RuPS (P21/c), (010) surface, ending in PS over 2 Ru; r2SCAN; surface energy: 1.43 J/m²